Formula, Space group, System, Functional, Average effective mass of holes with the HSE06 hybrid functional [m_0]
triclinic Hg3V2O6, P-1, carriers: holes, "HSE06 with spin-orbit coupling where it matters, averaged at 300 K, over all directions", 0.79